DFT results

Ti3Cu (Pm-3n)
functional: DFT (r2SCAN)
λ_ep: 0.594
mean free path l_e of conduction electrons at 300 K: 2.494 nm

TaW (Pmm2)
functional: DFT (r2SCAN)
λ_ep: 0.982
mean free path l_e of conduction electrons at 300 K: 1.991 nm

Nb₆IrAl (Pm3̄), cell parameters taken from W₆IrAl
functional: DFT (r2SCAN)
λ_ep: 0.700
mean free path l_e of conduction electrons at 300 K: 2.746 nm

IrCuAl4 (C2/m)
functional: DFT (r2SCAN)
λ_ep: 0.352
mean free path l_e of conduction electrons at 300 K: 9.910 nm

NiIn₂ (Fm3̄m)
functional: DFT (r2SCAN)
λ_ep: 0.268
mean free path l_e of conduction electrons at 300 K: 18.01 nm

RuNiCu2Al4 (Pmmm)
functional: DFT (r2SCAN)
λ_ep: 0.336
mean free path l_e of conduction electrons at 300 K: 14.18 nm

CoNiCuAl₃ (P3m1), (112̄0) biaxial strain, ε_∥ = +1.6%, ε_⊥ = 0
functional: DFT (r2SCAN)
λ_ep: 0.206
mean free path l_e of conduction electrons at 300 K: 18.62 nm

MoPd₂ (Cmcm)
functional: DFT-PBEsol
λ_ep: 0.269
mean free path l_e of conduction electrons at 300 K: 8.552 nm

Ta₅W (Cmmm)
functional: DFT-PBEsol
λ_ep: 0.742
mean free path l_e of conduction electrons at 300 K: 4.554 nm